Calculated properties

Within r2SCAN, Zr4BS3 [#65] is found to have a B0 of 130 GPa.
Within r2SCAN+U, dicalcium manganate [#139] is found to have a B0 of 159 GPa.
Ba(N3)Cl [P21/m] was studied in r2SCAN, where its B0 equals 39 GPa.
NaLaIn2I6 [R3] was studied in r2SCAN, where its B0 equals 13 GPa.
intermetallic Mg5Ga4Sn [#123] was studied in r2SCAN, where its B0 equals 53 GPa.
Within r2SCAN+rVV10, CuScTe2 (copper scandium telluride) [#156] is found to have a B0 of 62 GPa.
Ba3P6O6N8 [P-3] was studied in r2SCAN, where its B0 equals 96 GPa.
intermetallic Ti4Fe3Cu [#229] (non-spin-polarized) was studied in r2SCAN, where its B0 equals 191 GPa.